Computed values

[r²SCAN+U] FeSe₂O₅ in No. 15: me* (DOS) = 5.8 mₑ, electron effective density of states (Nc) at 300 K = 3.5e+20 per cm³, E(next same-spin CB) − E(lowest CB) = 0.00 eV, mh* = 14 mₑ, hole density-of-states effective mass = 9.0 mₑ, hole effective density of states (Nv) at 300 K = 6.8e+20 per cm³
[r²SCAN+rVV10] SrSnS₃ in No. 148: me* (DOS) = 0.76 mₑ, electron effective density of states (Nc) at 300 K = 1.6e+19 per cm³, ΔE to next CB = 0.45 eV, mh* = 2.4 mₑ, hole density-of-states effective mass = 8.8 mₑ, hole effective density of states (Nv) at 300 K = 6.6e+20 per cm³
[r²SCAN+rVV10] NaTlAc₂Te₄ in No. 10: me* (DOS) = 1.3 mₑ, electron effective density of states (Nc) at 300 K = 3.5e+19 per cm³, ΔE to next CB = 0.00 eV, mh* = 0.37 mₑ, hole density-of-states effective mass = 0.36 mₑ, hole effective density of states (Nv) at 300 K = 5.5e+18 per cm³
[DFT-r2SCAN] Tl₃DyAs₂O₆ in No. 164: me* (DOS) = 5.9 mₑ, electron effective density of states (Nc) at 300 K = 3.6e+20 per cm³, ΔE to next CB = 0.01 eV, mh* = 1.1 mₑ, hole density-of-states effective mass = 3.4 mₑ, hole effective density of states (Nv) at 300 K = 1.6e+20 per cm³
[DFT-r2SCAN] Hf₂Pt₂InSb in No. 122: me* (DOS) = 1.5 mₑ, electron effective density of states (Nc) at 300 K = 4.6e+19 per cm³, ΔE to next CB = 0.00 eV, mh* = 0.72 mₑ, hole density-of-states effective mass = 2.3 mₑ, hole effective density of states (Nv) at 300 K = 9e+19 per cm³
[r²SCAN+rVV10] La₃CrSe₆ in No. 58: me* (DOS) = 0.33 mₑ, electron effective density of states (Nc) at 300 K = 4.8e+18 per cm³, E(next same-spin CB) − E(lowest CB) = 0.18 eV, ΔE from CBM to opposite-spin CBM = 0.21 eV, mh* = 0.46 mₑ, hole density-of-states effective mass = 0.34 mₑ
[r²SCAN+rVV10] C₂₂H₂₆CdCl₂N₆O₁₂ in No. 2: me* (DOS) = 9.8 mₑ, electron effective density of states (Nc) at 300 K = 7.7e+20 per cm³, ΔE to next CB = 0.17 eV, mh* = 18 mₑ, hole density-of-states effective mass = 13 mₑ, hole effective density of states (Nv) at 300 K = 1.2e+21 per cm³
[r²SCAN+rVV10] Cs₁₁Tl₆Cl₂₉ in No. 12: me* (DOS) = 0.92 mₑ, electron effective density of states (Nc) at 300 K = 2.2e+19 per cm³, ΔE to next CB = 0.56 eV, mh* = 4.3 mₑ, hole density-of-states effective mass = 4.6 mₑ, hole effective density of states (Nv) at 300 K = 2.5e+20 per cm³
[r²SCAN+rVV10] C₃₀H₂₈N₂O₁₄Zn₃ in No. 2: me* (DOS) = 13 mₑ, electron effective density of states (Nc) at 300 K = 1.2e+21 per cm³, ΔE to next CB = 0.06 eV, hole density-of-states effective mass = 12 mₑ, hole effective density of states (Nv) at 300 K = 1e+21 per cm³, energy separation ΔE to the next valence band = 0.15 eV
[r²SCAN+rVV10] CuAl2(SeO3)4 in P21/c: me* (DOS) = 11 mₑ, electron effective density of states (Nc) at 300 K = 8.9e+20 per cm³, E(next same-spin CB) − E(lowest CB) = 0.17 eV, hole density-of-states effective mass = 15 mₑ, hole effective density of states (Nv) at 300 K = 1.5e+21 per cm³, valence-band separation Ev1 − Ev2 within the VBM spin channel = 0.09 eV
[DFT-r2SCAN] SrAl₄S₇ in No. 31: me* (DOS) = 0.77 mₑ, electron effective density of states (Nc) at 300 K = 1.7e+19 per cm³, ΔE to next CB = 0.33 eV, mh* = 3.9 mₑ, hole density-of-states effective mass = 6.8 mₑ, hole effective density of states (Nv) at 300 K = 4.4e+20 per cm³
[DFT-r2SCAN] AgPt(SO4)2 in C2/m: me* (DOS) = 3.8 mₑ, electron effective density of states (Nc) at 300 K = 1.9e+20 per cm³, E(next same-spin CB) − E(lowest CB) = 0.31 eV, mh* = 2.4 mₑ, hole density-of-states effective mass = 3.4 mₑ, hole effective density of states (Nv) at 300 K = 1.6e+20 per cm³
[r²SCAN+rVV10] RbTlCaBr₆ in No. 163: me* (DOS) = 1.2 mₑ, electron effective density of states (Nc) at 300 K = 3.1e+19 per cm³, ΔE to next CB = 0.00 eV, mh* = 8.9 mₑ, hole density-of-states effective mass = 13 mₑ, hole effective density of states (Nv) at 300 K = 1.1e+21 per cm³
[r²SCAN+rVV10] CsCuPuSe₃ in No. 63: me* (DOS) = 7.4 mₑ, electron effective density of states (Nc) at 300 K = 5e+20 per cm³, E(next same-spin CB) − E(lowest CB) = 0.00 eV, mh* = 2.5 mₑ, hole density-of-states effective mass = 3.9 mₑ, hole effective density of states (Nv) at 300 K = 1.9e+20 per cm³
[DFT-r2SCAN] NpO₂Cl₂ in No. 62: me* (DOS) = 19 mₑ, electron effective density of states (Nc) at 300 K = 2e+21 per cm³, E(next same-spin CB) − E(lowest CB) = 0.00 eV, hole density-of-states effective mass = 28 mₑ, hole effective density of states (Nv) at 300 K = 3.6e+21 per cm³, valence-band separation Ev1 − Ev2 within the VBM spin channel = 0.00 eV
[DFT-r2SCAN] Ca₃ReH₇ in No. 194: me* (DOS) = 2.3 mₑ, electron effective density of states (Nc) at 300 K = 8.6e+19 per cm³, ΔE to next CB = 0.44 eV, mh* = 3.2 mₑ, hole density-of-states effective mass = 12 mₑ, hole effective density of states (Nv) at 300 K = 1e+21 per cm³